First-principles data

r2SCAN meta-GGA run on orthorhombic Ca5Pd6Sn (space group Immm, #71), tin-119 Mössbauer spectra finished: chemical isomer shift of tin relative to SnO2 or CaSnO3 = 1.62 mm/s, Sn quadrupole splitting = 0.19 mm/s, Vzz at the Sn nucleus = -2.25 ×10²¹ V/m², asymmetry parameter of the electric field gradient at Sn = 0.32
r2SCAN meta-GGA run on cubic MnFeNiSn (space group F-43m, #216), tin-119 Mössbauer spectra finished: chemical isomer shift of tin relative to SnO2 or CaSnO3 = 1.28 mm/s, Sn quadrupole splitting = 0.01 mm/s, Vzz at the Sn nucleus = -0.113 ×10²¹ V/m², asymmetry parameter of the electric field gradient at Sn = 0.00